Simulation summary

r2SCAN predicts that the Ti-Rh-Ga compound TiRhGa (P-62m, #189) has a magnitude of the Ga quadrupole coupling constant of 33.4 MHz and a highest Ga NQR frequency of 16.7 MHz.
r2SCAN+rVV10 gives barium lead arsenide (BaPb8As6) (R-3, #148) a partial DOS of Ba 5d states at E_F per eV and Ba atom of 0.012, a partial DOS of Pb 6s states at E_F per eV and Pb atom of 0.006, a partial DOS of Pb 6p states at E_F per eV and Pb atom of 0.026, a partial DOS of As 4s states at E_F per eV and As atom of 0.008 and a partial DOS of As 4p states at E_F per eV and As atom of 0.021.
r2SCAN+U gives aluminum vanadium oxide (Al2VO5) (C2/c, #15) (remark: the magnetic order is undecided) a max. atomic moment of 0.78 μB, a saturation magnetization of 0.00 T and a ferromagnetic stabilization energy relative to the lowest competing magnetic order of 0.0 meV per magnetic atom.
r2SCAN+rVV10 gives copper germanium telluride (Imm2, #44) an elongation of the equilibrium crystal shape of 1.05, a flatness of the equilibrium crystal shape of 1.05, a weighted surface energy of the Wulff shape of 0.488 J/m^2, an energy of formation of a 5 nm nanocrystal of 0.005 eV/atom and a degree of sphericity of the equilibrium crystal habit of 0.95.
r2SCAN predicts that a (010) slab of platinum boride (Pt3B) (Imm2, #44) (outermost layer Pt, subsurface PtB) has a work function of 5.14 eV.
r2SCAN predicts that ordered Hf0.25Ti0.75Mn2 (P3m1, #156) has a partial DOS of Hf 5d states at E_F per eV and Hf atom of 0.45, a partial DOS of Ti 3d states at E_F per eV and Ti atom of 0.61 and a partial DOS of Mn 3d states at E_F per eV and Mn atom of 0.36.
r2SCAN+U gives zirconium tantalum vanadium oxide (ZrTaVO6) (P4_2nm, #102) a number of 4d electrons per zirconium atom in filled states of 1.7, a band center ε_4d − E_VBM of occupied Zr states of -4.83 eV, a number of 5d electrons per tantalum atom in filled states of 2.3, a band center ε_5d − E_VBM of occupied Ta states of -5.31 eV, a number of 3d electrons per vanadium atom in filled states of 3.0 and a band center ε_3d − E_VBM of occupied V states of -2.12 eV.
r2SCAN+rVV10 gives the Mn3SbTe3 (10-10) surface (P6_3/m, #176) (outermost layer Mn, subsurface Te) a work function of 5.19 eV.